| crystal | space group | case | method | remark | result |
|---|---|---|---|---|---|
| Sc$_{2}$InN$_{3}$ | Pmmm | - | DFT (PBEsol) | without LO-TO splitting | highest zone-center phonon 613 cm⁻¹ |
| GdCmS3 | Pnma | - | r2SCAN meta-GGA | - | sizes of spin moments (with spin-orbit coupling, Gd) 6.94 μB; sizes of spin moments (with spin-orbit coupling, Cm) 6.53 μB |
| BaZn$_{2}$Ga$_{2}$ | I4/mmm | - | r2SCAN meta-GGA | - | mean Bader charge (Ba) 1.21 e; mean Bader charge (Zn) -0.33 e; mean Bader charge (Ga) -0.28 e |
| NiZnP | F$\bar{4}$3m | - | r2SCAN meta-GGA | - | states at the Fermi level per eV per atom of its element (Ni 3d) 0.52; states at the Fermi level per eV per atom of its element (Zn 3d) 0.024; states at the Fermi level per eV per atom of its element (P 3p) 0.51 |
| Ga$_{2}$V$_{2}$O$_{7}$ (1 0 $\bar{1}$) surface | C2/c | terminated by 2 O, with V (out of GaV), Ga (out of GaV) and O beneath, from the bulk band edges | r²SCAN+U | - | surface ionization energy 5.9 eV |
| Pb7SnTe8 | Fm-3m | (100) surface | the study of adsorption in HSE06 (starting from r²SCAN+rVV10's structures) | - | adsorption energy of O by HSE06 2.19 eV |
| I-42m NiSi3P4(102) on C2/c LiTa3O8(110) | - | - | r²SCAN+rVV10 | - | work of separation 0.850 J/m²; shortest distance across 1.68 Å; interface dipole -0.312 eV |
| Ba$_{3}$Lu$_{2}$O$_{5}$Se | P4/mmm | - | r2SCAN meta-GGA | - | hydrostatic bulk modulus 73.9 GPa |
| Ti$_{2}$AlN (0001)/Ti$_{2}$GaN (0001) interface | - | - | r²SCAN+rVV10 | - | work of separation 5.40 J/m²; shortest distance across 2.75 Å; contact potential 0.674 eV |
| wurtzite gallium nitride | - | carbon incorporated on the nitrogen sublattice next to a gallium vacancy defect (CN–VGa) | HSE06 hybrid DFT | C_N–v_Ga(+2) can rearrange into a lower defect; C_N–v_Ga can rearrange into a lower defect | metastable transition level above valence band (+3/+2) 0.36 eV; metastable transition level below conduction band (+3/+2) 2.83 eV; metastable transition level above valence band (+2/+1) 1.87 eV; metastable transition level below conduction band (+2/+1) 1.33 eV |
| Fr3Hg2F7 | I4/mmm | - | HSE06 hybrid DFT | - | calculated band gap 3.0 eV |
| MgHgCd2S4 | I-42m | holes | r²SCAN+SOC | - | highest power factor over relaxation time (300 K) 18 ×10¹⁰ W/(m K² s); highest power factor over relaxation time (600 K) 48 ×10¹⁰ W/(m K² s); highest power factor over relaxation time (900 K) 74 ×10¹⁰ W/(m K² s) |
| cotunnite-type PbBr2 | Pnma | holes | HSE06+SOC | - | Seebeck coefficient at 300 K (doping 1e+18 per cm³) 767 μV/K; Seebeck coefficient at 300 K (doping 1e+19 per cm³) 568 μV/K; Seebeck coefficient at 300 K (doping 1e+20 per cm³) 370 μV/K; Seebeck coefficient at 300 K (doping 1e+21 per cm³) 171 μV/K |
| cubic BaZrO3 | Pm-3m | (100) surface | r²SCAN+rVV10 | from the mean of two faces 1.6 eV apart | surface semilocal electron affinity 1.13 eV; surface semilocal ionisation energy 4.86 eV |
| CdBeZn$_{2}$S$_{4}$ | P3m1 | shear strain of +2.25% between the [1$\bar{1}$00] and [0001] directions | rMGGAC | doubtful: the differences between the cells may be largely numerical noise or rounding | calculated smallest direct gap 2.892 eV |
| In$_{2}$GeSe$_{4}$ | C2/m | - | r²SCAN+rVV10 | - | bulk over shear modulus 2.13; longitudinal sound speed 3.79 km/s; transverse sound speed 2.04 km/s; mean sound speed 2.28 km/s; Debye temperature 232 K; minimum lattice thermal conductivity 0.51 W/(m K) |